Computed values

formula	symmetry	case	theory	width of the defect's emission band at half its height, at 300 K [eV]	defect's Huang-Rhys factor
Ba3Y2O6	I4/mmm	Mg on Y's site	the study of a defect (r²SCAN, along one configuration coordinate)	0.66	25.9